DFT results

hexagonal CdSe | r2SCAN0 | cell volume V: 114.2 Å³ | number of formula units Z: 2
Nb2 O9 Sr3 Zn1 (P-3m1) | MACE-MPA-0+D3(BJ) (machine-learned potential) | cell volume V: 197.9 Å³ | number of atoms in the cell: 15
Os2 Re1 Si2 Y1 (Cmmm) | PET-OMAD-S (machine-learned potential) | cell volume V: 192.6 Å³ | number of atoms in the cell: 12
As1 Ga5 N4 (R3m) | r2SCAN | cell volume V (hexagonal axes): 399.8 Å³ | number of atoms in the cell: 30
Ba2 Bi3 Li1 O12 Sr2 (Fmmm) | HSE06 | cell volume V (Z = 4): 1188 Å³
Pt4 Sb4 Sc3 Y1 (P-43m) | PET-OMAD-S (machine-learned potential) | cell volume V: 258.4 Å³ | number of atoms in the cell: 12
Bi2 Cu1 Sc4 (P-4m2) | r2SCAN+rVV10 | cell volume V (7 atoms): 156.9 Å³
As1 Be1 P1 (Pna21) | r2SCAN | cell volume V: 215.9 Å³ | number of atoms in the cell: 12
21R-SiC | PBE | cell volume V (hexagonal axes): 447.8 Å³ | number of formula units Z: 21
rhombohedral WS2 | rev-vdW-DF2 | cell volume V (hexagonal axes): 162.5 Å³ | number of formula units Z: 3 | volume per atom: 18.06 Å³
O3 Pb1 Si1 (Pm-3m) | vdW-DF3-opt2 | cell volume V: 51.72 Å³ | number of atoms in the cell: 5
N1 Ta1 Ti3 (Pm-3m) | r2SCAN | cell volume V (5 atoms): 72.20 Å³
Mg3 Se1 Te2 (Cmc21) | HSE06 | cell volume V: 746.6 Å³ | number of formula units Z: 4 | volume per atom: 31.11 Å³
Cs1 F6 Hf1 Tl1 (P312) | r2SCAN | cell volume V: 212.9 Å³ | number of atoms in the cell: 9
D022 TiAl3 (I4/mmm) | LAK | cell volume V (8 atoms): 126.4 Å³
Ca3 Ga8 (Immm) | r2SCAN | cell volume V (Z = 2): 467.9 Å³ | volume per atom: 21.27 Å³